BiAu2Cu2 (space group P4/mbm) by r2SCAN meta-GGA → energy above the convex hull 126 meV atom⁻¹, cohesive energy 3.30 eV per atom, electronic DOS g(EF) 0.27 per eV per atom, unrenormalised electronic heat capacity coefficient 3.20 mJ/(mol K²), calculated density 13.92 g/cm3, formation energy with SOC 0.107 eV per atom
Fe2WCSn (space group P4/mmm) by PBEsol+DMFT → Sommerfeld coefficient 104.55 mJ/(mol K²)